formula; space group; theory; largest longitudinal e [C/m²]; largest longitudinal d [pC/N]; largest shear d [pC/N]; size of hydrostatic d [pC/N]; largest longitudinal g [mV m/N]; largest thickness coupling k2 [%]
trigonal RhSi2O(PO4)3; No. 150; r²SCAN; 0.02; 0.3; 0.6; 0.0; 5.8; 0.0
Zn3InAlO6; R3m; r²SCAN; 0.31; 1.9; 3.5; 0.2; 23.1; 0.4